Simulation summary

| compound | space group | functional | result |
|---|---|---|---|
| Cd2SSe | P-4m2 | DFT-PBEsol | cell volume V 105.9 Å³; number of formula units Z 1 |
| monoclinic RbTlGe2Cl6 | C2/c, #15 | r2SCAN+rVV10 | cell volume V 1205 Å³; number of formula units Z 4 |
| orthorhombic GaTeBr | Pnnm, #58 | HSE06+D3 | cell volume V 355.8 Å³; number of atoms in the cell 12; volume per atom 29.65 Å³ |
| ScGaN2 | P3m1 | DFT (r2SCAN) | cell volume V 51.88 Å³; number of formula units Z 1 |
| triclinic Zr7ReO16 | P1, #1 | DFT (r2SCAN) | cell volume V (24 atoms) 275.3 Å³; volume per atom 11.47 Å³ |
| orthorhombic CaAl2ThO6 | Pmma, #51 | hybrid DFT (HSE06) | cell volume V (20 atoms) 208.8 Å³; volume per atom 10.44 Å³ |
| tetragonal TaSi2 | I4/mmm, #139 | SevenNet-l3i5 (machine-learned potential) | cell volume V 87.12 Å³; number of formula units Z 2 |
| SnTiI8 | P2 | PBE+D3(BJ) | cell volume V 381.6 Å³; number of atoms in the cell 10 |